We ran r²SCAN shifted to the HSE06 gap on SmPm$_{4}$N$_{5}$ (I4) and found that its zero-frequency electronic refractive index is 3.48, its ion-clamped dielectric constant is 12.1, its refractive index at 589 nm is 2.78, its Δn(λ → ∞) is 0.271, its birefringence at 589 nm is 0.081 and its direct-transition absorption onset at α = 1 × 10⁴ cm⁻¹ is 0.81 eV.

When AlIn$_{2}$P$_{3}$ (I$\bar{4}$m2) is calculated with r2SCAN, the m$_{h}$* (ab plane) is 0.42 mₑ and the hole mass parallel to the c-axis is 0.55 mₑ.

When C$_{30}$H$_{18}$ (C2/c) (at 4 GPa) is calculated with non-SCC DFTB+LJ (tight binding), the electron effective mass is 3.18 mₑ.

We ran revPBE on orthorhombic ZnGeN$_{2}$ (Pna2$_{1}$) and found that its E$_{form}$ is -0.04 eV atom⁻¹.

When the (101) surface of Rh2BiSb (Pmn21) is calculated with RPBE, the RPBE ΔE$_{ads}$(*H) is -0.09 eV.

We ran HSE06 on Ag2SnSeS2 (Cmc21) and found that its total magnetic moment per atom is 0.00 μB/atom.

We ran DD-RSH-CAM on antisite Ta on the Ge sublattice (TaGe) in GeTa$_{2}$O$_{6}$ (Cc) and found that its (3+/2+) charge transition level above the VBM is 1.86 eV, its (3+/2+) charge transition level below the CBM is 1.99 eV, its (2+/0) charge transition level above the VBM is 2.81 eV, its (2+/0) charge transition level below the CBM is 1.04 eV, its (0/−) charge transition level above the VBM is 3.19 eV and its (0/−) charge transition level below the CBM is 0.66 eV.

When LuNaS$_{2}$ (R$\bar{3}$m) is calculated with rev-vdW-DF2, the lattice parameter along the a axis is 3.877 Å and the c lattice constant is 19.778 Å. Measurements on it find a = 3.885, c = 19.87 Å (α-NaFeO2 type, X-ray diffraction).

When V$_{5}$Cs$_{2}$O$_{13}$ (I4mm) is calculated with r²SCAN+U, the maximum integrated spin magnetization within an atomic sphere is 0.61 μB.

We ran r²SCAN+rVV10 on WSe$_{4}$At (P$\bar{1}$) and found that its computed minimum direct band gap is 1.11 eV, its computed electronic band gap E$_{g}$ with SOC included is 0.94 eV and its computed minimum direct band gap with spin-orbit coupling is 1.01 eV.

When BaAlSiH (P3m1) is calculated with r2SCAN, the H 1s orbital occupancy per atom is 1.3 and the occupied H 1s band centre relative to the VBM is -4.23 eV.

We ran r2SCAN on ScLu$_{3}$O$_{6}$ (R$\bar{3}$) and found that its mean net atomic charge of Lu from Bader analysis is 2.18 e, its mean net atomic charge of Sc from Bader analysis is 2.09 e and its mean net atomic charge of O from Bader analysis is -1.44 e.

When Al$_{7}$Cu$_{16}$Tm$_{6}$ (Fm$\bar{3}$m) is calculated with r2SCAN, the number of interstitial electrons per formula unit is 0.15.

When Pb$_{3}$CoLa$_{5}$ (P6$_{3}$/mcm) is calculated with r2SCAN, the La 5d contribution to N(E$_{F}$) in states per eV per La atom is 0.47, the La 4f contribution to N(E$_{F}$) in states per eV per La atom is 0.063, the Co 3d contribution to N(E$_{F}$) in states per eV per Co atom is 0.48, the Pb 6s contribution to N(E$_{F}$) in states per eV per Pb atom is 0.007 and the Pb 6p contribution to N(E$_{F}$) in states per eV per Pb atom is 0.28.

We ran r2SCAN on Zr$_{2}$ZnSrN$_{4}$ (Cmcm) and found that its E$_{form}$ is -1.39 eV atom⁻¹.

We ran PBEsol on LaPtO4 (P-1) and found that its Debye temperature from elastic constants is 283.6 K.